crystal, symmetry, case, method, "relative coherence contribution to the lattice thermal conductivity at room temperature (BTE, HSE06, mass of one element modified) [%]", "four-phonon scattering fraction for heat-carrying phonons at room temperature (BTE, HSE06, one element's mass changed) [%]", "κL-weighted median phonon MFP at room temperature (HSE06 BTE, one element's atomic mass modified) [nm]", κ_lat(300 K) along the a axis from the BTE with HSE06 force constants and mass substitution on one element [W/(m·K)], HSE06 phonon thermal conductivity in the b direction at room temperature from Boltzmann transport theory with one element's mass artificially altered [W/(m·K)], HSE06 phonon thermal conductivity in the c direction at room temperature from the Boltzmann transport equation with the mass of one atomic species changed [W/(m·K)]
monoclinic ordered Sc₀.₂₅Al₀.₇₅N, Cm, "temperature: 300, mass of: Sc, mass: 69.7", "Boltzmann equation in the hybrid HSE06, with Sc's mass set to 69.7", 0.16, 1.7, 149.7, 62.96, 92.88, 61.56